Q: What does r²SCAN give for monoclinic FeOsTe4 (space group P2/m, #10)?
A: The Bader partial charge averaged over Fe sites is 0.28 e, the Bader partial charge averaged over Os sites is -0.18 e and the Bader partial charge averaged over Te sites is -0.03 e.

Task: estimate the r²SCAN result for hexagonal CaNi3AlB (space group P6/mmm, #191).
Answer: Bader partial charge averaged over Ca sites 1.34 e, Bader partial charge averaged over Ni sites -0.78 e, Bader partial charge averaged over Al sites 1.33 e and Bader partial charge averaged over B sites -0.34 e

Task: estimate the r²SCAN result for tetragonal RhSnSbO6 (space group P42nm, #102).
Answer: Bader partial charge averaged over Rh sites 1.48 e, Bader partial charge averaged over Sn sites 2.62 e, Bader partial charge averaged over Sb sites 3.07 e and Bader partial charge averaged over O sites -1.20 e

Q: What does r²SCAN give for orthorhombic Mg2Ga (space group Cmcm, #63)?
A: The Bader partial charge averaged over Mg sites is 1.36 e and the Bader partial charge averaged over Ga sites is -2.71 e.